Computed values

formula	space group	case	method	electron effective mass [m_e]
CaAs	P-62m	-	HSE06 + spin-orbit coupling	0.19
Ca2TaVO6	P-1	-	r2SCAN+U	0.99
TiVO4	Pmn2_1	-	r2SCAN+U	1.80
LiBaTmTe3	Cmcm	-	r2SCAN+rVV10	0.42
V2O3F3	P1	-	r2SCAN+U	8.70
NaCaTmF6	P3	-	r²SCAN	0.58
Cs8SeSTe2	P2/m	at the lattice parameters of Rb8SeSTe2	HSE06	0.33
Mg5BeS3Se3	P3m1	-	GGA-PBEsol	0.23
Rb2PmYSe4	P2/m	-	r2SCAN+rVV10	0.55
Ni7UO2(BO4)2(BO3)2	Pnnm	-	r2SCAN+U	38.00
CuMg2O3	C2/m	-	r²SCAN	2.10
YUCl6	R-3	-	r2SCAN+U	4.10